Simulation summary

## GaN with an a-Al$_{0.5}$B$_{0.5}$O$_{0.91}$N$_{0.39}$ overlayer
r2SCAN with hybrid band edges results
remark: a learned potential made the glass; this method failed a lab check: barrier for electrons
electron barrier: 3.33 eV

## Co1 Cu1 O4 Pd1 [Imma, no. 74], for T = 600 K
r2SCAN+U results
median free path (heat carriers): 38 nm
median speed (heat carriers): 3.2 km/s
median lifetime (heat carriers): 10 ps